Calculations on ZnSO4 (I-4) with GGA-PBE yield a unit-cell volume (12 atoms) of 191.6 Å³ and a volume per atom of 15.97 Å³.